Calculated properties

Zn3Ga6Ge2SiAs3P9 (Cm) by DFT (r2SCAN) → unit cell volume 984.0 Å³, number of atoms in the cell 48
melilite-type Sr2MgGe2O7 by DFT (r2SCAN) → unit cell volume 355.4 Å³, number of formula units Z 2, volume per atom 14.81 Å³
WAlC2 (P3m1) by WC → unit cell volume (4 atoms) 50.10 Å³
MgLa2SiO6 (I4/m) by hybrid DFT (HSE06) → unit cell volume 219.3 Å³, number of formula units Z 2
Be5Se2Te3 (I-4m2) by DFT (r2SCAN) → unit cell volume (20 atoms) 407.7 Å³
Al2MoO6 (P42/mnm) by DFT (r2SCAN) → unit cell volume 172.5 Å³, number of atoms in the cell 18
manganic oxide (C2/m) by r2SCAN+U → unit cell volume (10 atoms) 109.3 Å³, volume per atom 10.93 Å³
VIr2NbO8 (Imm2) by DFT (PBEsol) → unit cell volume 257.7 Å³, number of formula units Z 2
SnSiGe2 (Pmn21) by AM05 → unit cell volume (8 atoms) 201.3 Å³
YNi2Ge2 (P4/nmm) by hybrid DFT (HSE06) → unit cell volume (10 atoms) 157.2 Å³, volume per atom 15.72 Å³
Pd3S (Cmcm) by DFT (r2SCAN) → unit cell volume 252.5 Å³, number of formula units Z 4
platinum by DFT (PBE) → unit cell volume 62.48 Å³, number of atoms in the cell 4
copper(II) niobate (P-1) by DFT (PBEsol) (remark: not the ground state) → unit cell volume 111.2 Å³, number of formula units Z 1, volume per atom 12.36 Å³
AgAsO3 (R3m) by rSCAN → unit cell volume (hexagonal axes) 215.3 Å³, number of atoms in the cell 15, volume per atom 14.35 Å³
Ho4CoGa12 (Im-3m) by DFT (PBE) → unit cell volume 625.9 Å³, number of formula units Z 2
Li2MgIn (Fm-3m) by PET-MAD-S 1.6 (machine-learned potential) → unit cell volume (16 atoms) 296.3 Å³